Computed values

When SrRhCuGe2 (No. 119) is calculated with r2SCAN, the width of the photon-energy range with hyperbolic dispersion is 0.00 eV and the absorptive part ε2 of the interband dielectric function averaged from 800 to 2500 nm is 23.

We ran r2SCAN on Na5Pr4Si4O16F (I-4) and found that its elastic stiffness constant C16 is 2.3 GPa.

When lead-site chromium (Cr(Pb)) in Pb2ZrTiO6 (No. 160) (site 3a at 0 0 0) is calculated with HSE06, the (+3/+1) defect level above the top of the valence band is 1.06 eV, the (+3/+1) defect level below the bottom of the conduction band is 2.84 eV, the (+1/0) defect level above the top of the valence band is 1.90 eV, the (+1/0) defect level below the bottom of the conduction band is 2.01 eV, the (0/-1) defect level above the top of the valence band is 3.09 eV and the (0/-1) defect level below the bottom of the conduction band is 0.81 eV.

We ran r2SCAN on scheelite-type CaMoO4 (No. 88) (at 300 K) and found that its lattice thermal conductivity κL is 3.5 W/m-K, its κ_lat without phonon-isotope scattering is 3.5 W/m-K, its lattice thermal conductivity at a grain size of 100 nm is 2.9 W/m-K, its phonon thermal diffusivity is 1.5 mm²/s, its CV/V is 2.40 MJ/(m³ K) and its heat-capacity-weighted anharmonic phonon linewidth as a percentage of frequency is 2.4. In experiments on it, the thermal conductivity is 3.97 W/(m K) (298 K).

We ran r2SCAN+U, with HSE06's ε∞ on Y3VO6 (R-3) and found that its wavenumber of the highest vibrational mode at the Brillouin zone center with TO–LO splitting is 665 cm-1 and its width of the negative-permittivity region between 770 and 1250 cm⁻¹ is 0 cm-1.

We ran WC on anhydrous copper nitroprusside (FeCuC5N6O) (+2.4% biaxial strain in the (001) plane, other dimensions held) and found that its magnetic moment per atom is 0.1 μ_B/atom.

We ran r2SCAN on Fe3B2 (No. 127) and found that its Js is 1.90 T and its Fermi-level spin polarization is -32 %.

We ran r2SCAN+rVV10 on Cs2SnBr2F4 (No. 139) and found that its average Bader volume of Cs is 36.2 Å^3, its average Bader volume of Sn is 10.6 Å^3, its average Bader volume of Br is 35.3 Å^3 and its average Bader volume of F is 16.9 Å^3.

We ran r2SCAN on Rb2YbCl4 (No. 139) and found that its E_form is -2.4 eV/atom.

We ran r2SCAN on Hf2GaN (No. 166) and found that its average Bader volume of Hf is 13.7 Å^3, its average Bader volume of Ga is 22.2 Å^3 and its average Bader volume of N is 11.8 Å^3.

We ran r2SCAN+rVV10 with HSE06 band edges on selenium-site chlorine (Cl(Se)) in 2H-WSe2 and found that its no. of unpaired e⁻ (charge +1) is 0.00 and its no. of unpaired e⁻ (charge 0) is 1.

When Mn2P2O7 (No. 14) is calculated with r2SCAN+U, the single-axis rms displacement u_rms (Mn, 298 K) is 0.087 Å, the single-axis rms displacement u_rms (P, 298 K) is 0.071 Å and the single-axis rms displacement u_rms (O, 298 K) is 0.107 Å.

When C6H3F5O3Se (P-1) is calculated with r2SCAN+D3(BJ) (remark: doubtful: two programs disagree under rVV10), the cell length b is 5.194 Å.

When P-4m2 InGaAs2(001) [zincblende (100)] on F-43m CdS(100), fit 2 is calculated with r2SCAN+rVV10, the minimum film–substrate interatomic distance is 2.57 Å.

We ran r2SCAN on Ag3TeF8 (No. 21) and found that its Js is 0.052 T and its Fermi-level spin polarization is -96 %.

When FeNi4Ga3 (P4/mmm) is calculated with PBEsol, the atomic volume is 12 Å³/atom.

We ran r2SCAN on Pt5Ga (Cmmm) and found that its avg. Bader charge (Pt) is -0.21 e and its avg. Bader charge (Ga) is 1.04 e.

When Nb3Co2In3 (P-62m) is calculated with MACE-MPA-0 (machine-learned potential), the lowest optical-branch frequency at the BZ center (negative for an imaginary mode) is -35.60 cm-1.

When SnGeBi2Te5 (No. 160) (+0.8% uniaxial strain along [1-100]) is calculated with r2SCAN0, the calculated minimum direct band gap is 0.957 eV.

We ran r2SCAN on Pr2Sm2O4Se3 (Amm2) and found that its E_form is -3.0 eV/atom.

When AuGaO2 (No. 166) (at 20 GPa) is calculated with r2SCAN-L, the atomic volume is 11 Å³/atom.

We ran HSE06 + SOC on hole-type charge carriers in buetschliite (K2Ca(CO3)2) and found that its thermoelectric power at 600 K and a carrier density of 1e+18 cm⁻³ is 731 μV/K, its thermoelectric power at 600 K and a carrier density of 1e+19 cm⁻³ is 532 μV/K, its thermoelectric power at 600 K and a carrier density of 1e+20 cm⁻³ is 336 μV/K and its thermoelectric power at 600 K and a carrier density of 1e+21 cm⁻³ is 155 μV/K.

We ran r2SCAN on Cr5W2 (No. 139) and found that its electronic density of states near the Fermi level (within about 0.2 eV) is 0.655 states/eV per atom.

We ran r2SCAN+rVV10 on the PtNi2Sn4(0001) surface (No. 166) (8.9 Å film) and found that its electronic density of states near the Fermi level (within about 0.2 eV) is 0.506 states/eV per atom.